{"formula": "Zn2In2O5(11-20) surface", "sg": "R3m, rhombohedral", "case": "terminated by Zn2In2O5 over Zn2In2O5", "xc": "r²SCAN", "surface energy [J/m2]": 0.94}
{"formula": "SrCaGaGeN", "sg": "P2_1/m, monoclinic", "xc": "r²SCAN", "rms displacement at 298 K (Sr, a) [Å]": 0.100, "rms displacement at 298 K (Sr, b) [Å]": 0.096, "rms displacement at 298 K (Sr, c) [Å]": 0.093, "rms displacement at 298 K (Ca, a) [Å]": 0.085, "rms displacement at 298 K (Ca, b) [Å]": 0.099, "rms displacement at 298 K (Ca, c) [Å]": 0.094}
{"formula": "Cd3BeS4", "sg": "P-43m, cubic", "case": "vacant Be site", "xc": "r²SCAN with HSE06 band edges", "remark": "further charges may be stable", "unpaired electrons (charge +4)": 0.00, "unpaired electrons (charge +2)": 0.00, "unpaired electrons (charge -1)": 1, "unpaired electrons (charge -2)": 0.00}
{"formula": "LiInGeO4", "sg": "Pnma", "xc": "r²SCAN", "electrons per atom (filled shells, Ge 4p)": 1.0, "band centre from the valence band top (filled shells, Ge 4p) [eV]": -3.50, "electrons per atom (filled shells, O 2p)": 5.0, "band centre from the valence band top (filled shells, O 2p) [eV]": -1.96}
{"formula": "CoPt2", "sg": "I4/mmm, tetragonal", "xc": "r²SCAN", "log moment slope with log volume": 0.08, "hydrostatic bulk modulus [GPa]": 237}
{"formula": "V3Mo3B4", "sg": "Amm2, orthorhombic", "xc": "r²SCAN", "permittivity at 633 nm (ε1)": 1.1, "permittivity at 633 nm (ε2)": 29}
{"formula": "SrIr2Si2", "sg": "I4/mmm", "xc": "Eliashberg theory (on r²SCAN's linear response, with PBEsol's spin-orbit correction)", "Sommerfeld coefficient γ in r2SCAN, with any correction for spin-orbit coupling [mJ/(mol K²)]": 3.43, "superconducting temperature by anisotropic Eliashberg theory in r2SCAN, with any correction for spin-orbit coupling [K]": 0.0, "electron-phonon coupling λ": 0.23, "superconducting temperature by isotropic Eliashberg theory [K]": 0.0, "product of λ and the phonons' mean square energy in r2SCAN, with any correction for spin-orbit coupling [meV²]": 166, "logarithmic mean energy of the phonons that couple in r2SCAN, with any correction for spin-orbit coupling [meV]": 19.3}
{"formula": "Sr2BiVO6", "sg": "Cmc2_1, orthorhombic", "case": "hole carriers", "xc": "r²SCAN+SOC", "Seebeck coefficient at 300 K (doping 1e+18 per cm³) [μV/K]": 710, "Seebeck coefficient at 300 K (doping 1e+19 per cm³) [μV/K]": 511, "Seebeck coefficient at 300 K (doping 1e+20 per cm³) [μV/K]": 312, "Seebeck coefficient at 300 K (doping 1e+21 per cm³) [μV/K]": 110}
{"formula": "YZr4N4", "sg": "I4/m", "xc": "r²SCAN", "plasma energy [eV]": 4.1, "root mean square Fermi speed [×10⁶ m/s]": 0.53, "states of both spins at Fermi level [per eV per atom]": 0.32, "electron phonon coupling lambda": 0.56, "transport electron phonon coupling": 0.57, "phonon energy below which half of the transport coupling lies [meV]": 28}
{"formula": "pyrite-type platinum diphosphide(111) surface", "sg": "Pa-3, cubic", "case": "terminated by 3 P over P", "xc": "r²SCAN", "surface energy [J/m2]": 2.19}
{"formula": "C18H12N6NiS4", "sg": "P-1, triclinic", "case": "4 GPa", "xc": "HSE06+D3(BJ)", "theoretical smallest direct gap [eV]": 2.008}
{"formula": "Cu5Mn2O10", "sg": "P-1", "xc": "r²SCAN+U", "electron density of states mass [m_e]": 9.8, "effective density of conduction states at 300 K [per cm³]": 7.7e+20, "distance to the next conduction band of its spin [eV]": 0.01, "hole mass [m_e]": 9.1, "hole density of states mass [m_e]": 9.5, "effective density of valence states at 300 K [per cm³]": 7.3e+20}
{"formula": "KFeTc2O8", "sg": "C2/m, monoclinic", "xc": "r²SCAN+U", "interband ε2 (3 eV)": 0.49, "interband ε2 (5 eV)": 3.9}
{"formula": "MgInAlTe4", "sg": "I-4, tetragonal", "case": "N-on-Te substitution", "xc": "r²SCAN+rVV10 with HSE06 band edges", "remark": "further charges may be stable", "unpaired electrons (charge 0)": 1, "unpaired electrons (charge -1)": 0.00}
{"formula": "NaAuF2", "sg": "P2_1/m, monoclinic", "xc": "optB86b-vdW", "density of states within about 0.4 eV of the Fermi level [states/eV per atom]": 0.288}
{"formula": "TiTaN", "sg": "P4/nmm, tetragonal", "xc": "GGA-PBEsol", "volume [Å³/atom]": 12.4}